Calculated properties

Boltzmann transport with scattering in proportion to the density of states (r²SCAN's bands fitted to HSE06's, with spin-orbit coupling) run on AuOCl (R-3), temperature: 600, bands: hse06, doping: 21 finished: thermopower at 600 K for electron doping of 10²¹ cm⁻³ in the DOS scattering model = -62 μV/K, thermopower at 600 K for hole doping of 10²¹ cm⁻³ in the DOS scattering model = 279 μV/K